DFT results

crystal  system  method  unpaired electrons (charge +3)  unpaired electrons (charge +1)  unpaired electrons (charge 0)  unpaired electrons (charge -1)
spinel indium zinc sulfide  nickel at the zinc position  r2SCAN with HSE06 band edges  1  3  2  1